First-principles data

* monoclinic Sc4ZrO (#15): r²SCAN (remark: the crystal is unstable) energy given off on taking up solid Mg 0.34 eV per Mg atom